[a thermal average over PBEsol's bands (fitted to HSE06's, with spin-orbit coupling)] γ-copper monoiodide (space group F-43m): holes' conductivity mass on HSE06's bands = 0.649 mₑ